DFT results

compound; symmetry; theory; energy above hull (E_hull) [meV/atom]; crystal binding energy relative to isolated atoms [eV atom⁻¹]; D_calc [g/cm3]
Ba2OF2; Ibam; DFT-r2SCAN; 75; 5.27; 4.62